With r²SCAN+rVV10 shifted to the HSE06 gap, we obtain for C8H4B2S6 in P2_1/c an onset of direct absorption at 1 per μm of 3.15 eV, a calculated onset above band gap of 0.12 eV, an onset of direct absorption at 10 per μm of 3.30 eV, a direct absorption at 589 nm of 0.00 per μm and an efficiency of an ideal solar cell 0.5 μm thick by direct absorption of 3.0 %. Calculations on Li2TiTaIr2Ga2 in P-4m2 with r²SCAN yield a states at the Fermi level per eV per atom of its element (Ti 3d) of 2.01, a states at the Fermi level per eV per atom of its element (Ta 5d) of 1.18, a states at the Fermi level per eV per atom of its element (Ir 5d) of 0.58, a states at the Fermi level per eV per atom of its element (Ga 4s) of 0.011 and a states at the Fermi level per eV per atom of its element (Ga 4p) of 0.84. With r²SCAN+rVV10, we obtain for Tl4CeY3Se8 in R-3m an electrons per atom (filled shells, Y 4d) of 1.7, an electrons per atom (filled shells, Se 4p) of 4.6 and a band centre from the valence band top (filled shells, Se 4p) of -3.02 eV. Calculations on LiBa2GaO4 (lithium barium gallium oxide) in P3_221 with r²SCAN yield a mean surface energy of the equilibrium shape of 0.67 J/m², a share of the equilibrium shape on its main form of face of 50 %, a flatness of the equilibrium shape of 1, an elongation of the equilibrium shape of 1.13, a sphericity of the equilibrium shape of 0.87 and a formation energy of a 5 nm particle of -2.468 eV per atom. Calculations on Cs3LaY2S6 (cesium lanthanum yttrium sulfide) in C2/m (at 600 K) with r²SCAN+rVV10 yield a cubic forces at classical thermal displacements percent of harmonic of 27, a four phonon percent of heat carrying phonons scattering of 15 and a tunnelling percent of conductivity of 12. With r²SCAN with HSE06 band edges, we obtain for a Sc self-interstitial in scandium carbodiimide in R-3c (remark: further charges may be stable) an emission width at 300 K (hole capture at charge +2) of 0.54 eV. Calculations on Bi4As2Se3 in P-3m1 with rev-vdW-DF2 yield a formation energy of -0.2 eV/atom. With r²SCAN, we obtain for intermetallic Sc4NiPd2Zn in R-3m a mean Bader charge (Sc) of 1.54 e, a mean Bader charge (Ni) of -1.47 e, a mean Bader charge (Pd) of -1.84 e and a mean Bader charge (Zn) of -1.01 e.